Calculated properties

When TmAgSe$_{2}$ [P$\bar{4}$2$_{1}$m] is calculated with PBEsol, the ρ is 7.766 g/cm³, the avg. NN distance r$_{NN}$ is 2.699 Å, the lattice parameter a is 6.672 Å, the c is 4.176 Å and the mean Se-site bond distance (CN = 5) is 2.763 Å. Measurements on TmAgSe2 (orthorhombic, AgErSe2 type, P212121) find a density of 7.35 g/cm³ (X-ray density).
We ran PBEsol on In3Ga5P2As6 [R3m] (-0.8% biaxial strain in the (0001) plane) and found that its energy difference ΔE with respect to the unstrained lattice is 1.349 meV per atom and its average in-plane stress (tensile positive) is -1.138 GPa.
We ran r²SCAN on CaMg$_{2}$Ag [P4/nmm] and found that its interband imaginary permittivity ε″ at 3 eV is 2.4 and its interband imaginary permittivity ε″ at 5 eV is 2.3.
When NiTe$_{2}$Se$_{2}$ [C2/m] is calculated with r2SCAN+rVV10, the principal component of the electric field gradient at the nickel site is 1.74 ×10²¹ V/m², the nickel electric field gradient (EFG) asymmetry parameter is 0.35, the absolute value of the nuclear quadrupole coupling constant of nickel is 6.82 MHz, the frequency of the uppermost Ni NQR line is 3.48 MHz, the principal component of the electric field gradient at the tellurium site is 43.0 ×10²¹ V/m² and the tellurium electric field gradient (EFG) asymmetry parameter is 0.51.
When a self-localized electron in Sr$_{3}$Al$_{2}$As$_{4}$ [C2/c] is calculated with r2SCAN+rVV10 (remark: no self-trapped carrier was found), the E$_{ST}$ is 0.00 eV.
We ran AM05 on Ni3Si [Pm-3m] (-1% biaxial strain in the (110) plane) and found that its calculated E$_{gap}$ is 0.00 eV. In experiments on unstrained Ni3Si (Pm-3m), the band gap is 0 eV (metallic, no gap).
We ran r2SCAN+U on a random alloy of CoPt0.5Sn0.5F6 [R-3] and found that its cell volume per atom is 12.8 Å3/atom.
When Ba$_{2}$Pt$_{4}$CuSb$_{3}$ [P$\bar{4}$m2] is calculated with r²SCAN, the colour parameter L* is 76, the CIELAB red-green coordinate a* is -5, the colour coordinate b* is 7 and the CIELAB chroma C* is 8.
When Hf2ZrVN4 [P3m1] is calculated with r²SCAN, the density of states within about 0.2 eV of the Fermi energy is 0.478 states/eV per atom.
When ScAg$_{2}$ [I4/mmm] is calculated with r²SCAN, the principal component of the electric field gradient at the scandium site is 0.71 ×10²¹ V/m², the scandium electric field gradient (EFG) asymmetry parameter is 0.00, the absolute value of the nuclear quadrupole coupling constant of scandium is 3.78 MHz, the frequency of the uppermost Sc NQR line is 0.809 MHz, the principal component of the electric field gradient at the silver site is -4.62 ×10²¹ V/m² and the silver electric field gradient (EFG) asymmetry parameter is 0.00.
We ran r²SCAN on cubic double perovskite Ba$_{2}$CaMoO$_{6}$ and found that its volumetric elastic modulus is 123 GPa.
We ran r²SCAN on La$_{3}$O$_{3}$Se [R$\bar{3}$] and found that its principal component of the electric field gradient at the lanthanum site is 4.49 ×10²¹ V/m², its lanthanum electric field gradient (EFG) asymmetry parameter is 0.19, its absolute value of the nuclear quadrupole coupling constant of lanthanum is 22.4 MHz, its frequency of the uppermost La NQR line is 4.77 MHz, its principal component of the electric field gradient at the oxygen site is -1.11 ×10²¹ V/m² and its oxygen electric field gradient (EFG) asymmetry parameter is 0.39.
We ran r²SCAN on Dy$_{3}$FeGaS$_{7}$ [P6$_{3}$] and found that its n(S 3p) per atom summed over filled states is 4.7 and its sulfur 3p band centre (filled states only, valence band top at zero) is -3.31 eV.
We ran HSE06 on perovskite BaSnO$_{3}$ (100) (outermost layer BaO, subsurface SnO$_{2}$, from the bulk band edges) and found that its valence band maximum below the vacuum level is 4.75 eV. As measured, BaSnO3 (Pm-3m) has a surface ionisation energy of 7.01 eV.
When a VNi$_{2}$ contact on InGaAs$_{2}$(001) is calculated with r²SCAN, the energy per unit interface area is 0.75 J/m2.
We ran r²SCAN on MgGeP$_{2}$ [P$\bar{4}$m2] (remark: signs depend on the cell's orientation) and found that its piezoelectric coefficient e15 is -0.08 C/m² and its piezoelectric coefficient e31 is -0.11 C/m².
We ran r2SCAN+rVV10 on YIn$_{2}$AlS$_{6}$ [C2/c] (evaluated at temperature T = 300 K) and found that its phonon frequency at 50% of cumulative κ$_{lat}$ (grain size 100 nm) is 38 cm^-1 and its phonon frequency at 90% of cumulative κ$_{lat}$ (grain size 100 nm) is 159 cm^-1.
We ran r²SCAN on Cu migration by the interstitial mechanism in HfO2 [P21/c] (monoclinic, charge +1) and found that its migration energy in the (1 0 0) plane is 1.86 eV and its three-dimensional diffusion barrier (upper limit) is 2.55 eV.
When Cd$_{2}$MnS$_{3}$ [Cm] is calculated with r²SCAN, the conduction-band density-of-states effective mass is 0.24 m_e, the effective conduction band density of states (300 K) is 2.9e+18 per cm³, the gap to the next-higher conduction band in the same spin channel is 0.90 eV, the hole effective mass is 2.4 m_e, the density-of-states mass m$_{d}$* for holes is 4.4 m_e and the N$_{v}$ at 300 K is 2.3e+20 per cm³.
When MgGaMoO$_{4}$ [Imma] is calculated with HSE06, the calculated E$_{gap}$ is 2.85 eV.
When KGaH$_{2}$ (001) [Cmcm] (9.0 Å thick layer) is calculated with LDA, the surface electron affinity χ is 2.14 eV.
When Tl3Sc2SbSe6 [C2/m] is calculated with r2SCAN+rVV10, the principal component of the electric field gradient at the scandium site is 0.28 ×10²¹ V/m², the scandium electric field gradient (EFG) asymmetry parameter is 0.30, the absolute value of the nuclear quadrupole coupling constant of scandium is 1.49 MHz, the frequency of the uppermost Sc NQR line is 0.317 MHz, the principal component of the electric field gradient at the antimony site is -3.58 ×10²¹ V/m² and the antimony electric field gradient (EFG) asymmetry parameter is 0.16.
When BaAg$_{2}$Si$_{2}$ [I4/mmm] is calculated with r²SCAN (remark: without LO-TO splitting), the maximum zone-center phonon frequency (no LO-TO splitting) is 358 cm^-1.
We ran r2SCAN with HSE06 band edges on interstitial zirconium (Zr$_{i}$) in La$_{4}$Zr$_{3}$O$_{12}$ [P1] (Δμ at the growth limit of lowest defect ΔH$_{f}$) and found that its E$_{form}$ at the VBM (q = +4) is -12.82 eV, its E$_{form}$ at the VBM (q = +3) is -9.19 eV, its E$_{form}$ at the VBM (q = +2) is -5.27 eV, its E$_{form}$ at the VBM (q = +1) is -1.30 eV, its E$_{form}$ at the VBM (q = 0) is 3.18 eV and its E$_{form}$ at the VBM (q = -1) is 7.81 eV.
When the hexagonal Zr$_{2}$N$_{2}$S(0001)/monoclinic As$_{2}$Te$_{3}$(001) interface is calculated with r2SCAN+rVV10 with HSE06 band edges, the hole barrier from Zr$_{2}$N$_{2}$S into As$_{2}$Te$_{3}$ is -0.93 eV and the electron barrier from As$_{2}$Te$_{3}$ into Zr$_{2}$N$_{2}$S is -0.17 eV.
When CsAlGeO$_{4}$ [Imm2] is calculated with r²SCAN, the energy separation between the two highest valence bands is 0.00 eV.
We ran r2SCAN+rVV10 on Na2TbYSe4 [P2/m] and found that its electron mass parallel to the b-axis is 0.45 m_e, its electron effective mass at 2° from the a axis is 0.46 m_e and its effective mass of electrons at an angle of 2° to the normal of the ab plane is 0.67 m_e.
We ran r2SCAN+rVV10 on KSbI$_{4}$ [C2/m] and found that its band gap pressure coefficient is -28.9 meV/GPa, its calculated band-gap deformation potential dE_g/d ln V is 0.36 eV, its calculated change in the smallest direct energy gap per unit volumetric strain is 0.04 eV and its hydrostatic bulk modulus is 12.3 GPa.
When Cs$_{3}$BP$_{2}$ [C2/c] is calculated with r2SCAN with spin–orbit coupling, the valence-band spin splitting is 0.00 meV, the VB spin-splitting coefficient α is 0.00 eV Å, the CB spin splitting is 0.00 meV and the conduction band spin splitting parameter α$_{c}$ is 0.00 eV Å.
We ran r²SCAN on Ba$_{3}$CaGa$_{3}$ [P6$_{3}$/mmc] and found that its interband imaginary permittivity ε″ at 0.5 eV is 28, its interband imaginary permittivity ε″ at 0.75 eV is 22, its interband imaginary permittivity ε″ at 1 eV is 20, its interband imaginary permittivity ε″ at 1.25 eV is 18, its interband imaginary permittivity ε″ at 1.5 eV is 19 and its interband imaginary permittivity ε″ at 2 eV is 18.
We ran HSE06 on Cs$_{2}$CaF$_{4}$ [I4/mmm] and found that its calculated E$_{gap}$ is 8.19 eV.
We ran r²SCAN on Sr$_{6}$Cu$_{2}$In [Immm] and found that its number of electrons per f.u. not assigned to any atom is 0.88.